{"compound": "chalcopyrite SnMgSb2", "method": "QSGW with the vertex", "E_g (QSGW with vertex corrections) [eV]": 1.14, "minimum direct band gap from QSGW with vertex corrections [eV]": 1.14}
{"compound": "beta-Zn2BaP2", "method": "QSGW with the vertex", "E_g (QSGW with vertex corrections) [eV]": 0.66, "minimum direct band gap from QSGW with vertex corrections [eV]": 1.05}